| compound | symmetry | functional | local magnetic moment on Cr [μB] |
|---|---|---|---|
| CaCrF4 | I4/mcm | r2SCAN+U | 3.09 |